crystal; space group; system; theory; remark; result
Pt on SiGe(110); -; -; r²SCAN; -; interface energy per unit area -3.43 J m⁻²
ordered AgInSe0.5S1.5; C2, #5; -; r²SCAN; -; net spin moment 0.00 μ_B/atom
Cu12AuGa3; P4/mmm, #123; -; r²SCAN; -; "ε2 at 3 eV excluding the intraband (Drude) term 7.2; ε2 at 5 eV excluding the intraband (Drude) term 6.5"
La4Ce3YN8; R-3m, #166; -; r²SCAN; -; "mean Bader charge on lanthanum atoms 1.71 e; mean Bader charge on cerium atoms 1.87 e; mean Bader charge on yttrium atoms 1.95 e; mean Bader charge on nitrogen atoms -1.80 e"
MnRuO4; P21/c, #14; -; r2SCAN+U; -; density ρ 6.12 g/cm3
Rb2Te5; C2/m; -; r²SCAN; without LO-TO splitting; highest Γ-point phonon frequency 168 1/cm
cubic GaAs; -; complex formed by substitutional O on the As site and substitutional Si on the Ga site; HSE; O_As–Si_Ga(-2) has rearranged away from the named sites; spin magnetic moment in the -2 charge state 0 μB
YPdZn; P-62m, #189; -; r²SCAN; -; density of states at the Fermi energy 0.73 per eV per atom